Simulation summary

Crystal	Symmetry	Theory	Remark	Result
triclinic Cs10Cd2O7	P-1	GGA-PBE	-	conventional cell volume (Z = 1) 593.4 Å³; volume per atom 31.23 Å³
HfZr2TiO8	P-4m2	MACE-MPA-0 (machine-learned potential)	-	conventional cell volume 135.6 Å³; number of formula units Z 1
CoCu2	P-62m	r2SCAN+rVV10	-	conventional cell volume 101.2 Å³; number of formula units Z 3
BaNbAs2	P63/mmc	r²SCAN	-	conventional cell volume (8 atoms) 195.8 Å³
Zr4CoAg	P4/mcc	r²SCAN	-	conventional cell volume 238.6 Å³; number of formula units Z 2
trigonal In2AlP2Sb	P3m1	GGA-PBEsol	-	conventional cell volume (6 atoms) 158.8 Å³
monoclinic Zr2Pd2CuAu3	P2_1/m	r²SCAN	-	conventional cell volume (Z = 2) 269.9 Å³; volume per atom 16.87 Å³
monoclinic Ba3Au4Zn7	C2/m	r²SCAN	-	conventional cell volume (Z = 2) 632.2 Å³
K3NaCr2O8	P-3m1	GGA-PBE	-	conventional cell volume (14 atoms) 233.8 Å³
tetragonal InGa2Bi3	I-4m2	r²SCAN	-	conventional cell volume 410.1 Å³; number of formula units Z 2; volume per atom 34.17 Å³
Na2ZnSnTe4	I-4	HSE06	-	conventional cell volume (16 atoms) 580.8 Å³; volume per atom 36.30 Å³
γ-AgI	-	r2SCAN+rVV10	-	conventional cell volume 278.6 Å³; number of formula units Z 4
trigonal W3CrMn8	P3m1	GGA-PBEsol	-	conventional cell volume (Z = 1) 140.9 Å³
tetragonal YCr2Si2	I4/mmm	AM05	-	conventional cell volume 156.6 Å³; number of atoms in the cell 10; volume per atom 15.66 Å³
orthorhombic AgInS2	Pna2_1	GGA-PBEsol	-	conventional cell volume 381.8 Å³; number of formula units Z 4; volume per atom 23.86 Å³
monoclinic Cu2CdGeTe3S	Cm	r2SCANh	-	conventional cell volume 417.9 Å³; number of formula units Z 2; volume per atom 26.12 Å³
tetragonal Li4CuSi	P4/mmm	r²SCAN	-	conventional cell volume (6 atoms) 113.4 Å³
tetragonal PbTiO3	-	r2SCAN+U	-	conventional cell volume (Z = 1) 66.25 Å³
cubic Li2AgSn	Fm-3m	LDA	-	conventional cell volume (Z = 4) 250.8 Å³
wolframite-type ScTaO4	P2/c	MACE-MPA-0 (machine-learned potential)	-	conventional cell volume (12 atoms) 143.7 Å³
cubic TiZr2V	F-43m	OFR2	doubtful	conventional cell volume (16 atoms) 311.7 Å³
tetragonal CsLiHgSe2	I-4m2	N12	-	conventional cell volume (10 atoms) 285.7 Å³
hexagonal ordered Ti2CS0.5Se0.5	P-6m2	r²SCAN	-	conventional cell volume (8 atoms) 103.5 Å³
LaCo2Ge2	I4/mmm	GGA-PBEsol	-	conventional cell volume (Z = 2) 165.5 Å³; volume per atom 16.55 Å³
tetragonal Tl2CdSnTe4	I-42m	SevenNet-0 (machine-learned potential)	-	conventional cell volume 554.6 Å³; number of atoms in the cell 16
monoclinic SiO2	C2/c	GGA-PBE	-	conventional cell volume (24 atoms) 372.6 Å³
cubic CdTe	-	r²SCAN	-	conventional cell volume (8 atoms) 282.0 Å³; volume per atom 35.25 Å³
orthorhombic Nb3HfO8	Pmmm	GGA-PBEsol	-	conventional cell volume (Z = 1) 142.4 Å³
rhombohedral Cs2AgZn2	R-3m	r2SCAN+rVV10	-	conventional cell volume (hexagonal axes, 15 atoms) 606.1 Å³
rhombohedral Al3InGaN5	R3m	r2SCAN+rVV10	-	conventional cell volume (hexagonal axes) 278.7 Å³; number of formula units Z 3
MoZrS4	Cmmm	GGA-PBEsol	-	conventional cell volume 242.9 Å³; number of atoms in the cell 12; volume per atom 20.24 Å³
AgCu2	Immm	r²SCAN	doubtful: it relaxed to a cell whose proportions differ from the given one's by over 8%	conventional cell volume 80.68 Å³; number of formula units Z 2